Calculated properties

When tetragonal Pd₇Ge₂Bi (I4/mmm) is calculated with r2SCAN, the elastic constant (C11) is 193 GPa, the elastic constant (C12) is 139 GPa, the elastic constant (C13) is 115 GPa, the elastic constant (C33) is 197 GPa, the elastic constant (C44) is 39.6 GPa and the elastic constant (C66) is 67.8 GPa.
We ran r2SCAN on cubic ScAgAuGa (F4̄3m) and found that its elastic constant (C11) is 116 GPa, its elastic constant (C12) is 111 GPa and its elastic constant (C44) is 48.1 GPa.
We ran r2SCAN on orthorhombic TiV₂C₂ (Immm) and found that its elastic constant (C11) is 478 GPa, its elastic constant (C12) is 71.2 GPa, its elastic constant (C13) is 106 GPa, its elastic constant (C22) is 591 GPa, its elastic constant (C23) is 91.4 GPa and its elastic constant (C33) is 345 GPa.
We ran r2SCAN on monoclinic La₈CoIr₂ (C2/m) and found that its elastic constant (C11) is 60.2 GPa, its elastic constant (C12) is 36.6 GPa, its elastic constant (C13) is 27.2 GPa, its elastic constant (C22) is 70.5 GPa, its elastic constant (C23) is 27.5 GPa and its elastic constant (C33) is 54.4 GPa.